Computed values

At the DFT (r2SCAN) level, tetragonal YMg$_{2}$Ga$_{9}$ [P4/mmm] shows an interband ε2 (3 eV) of 10 and an interband ε2 (5 eV) of 3.4.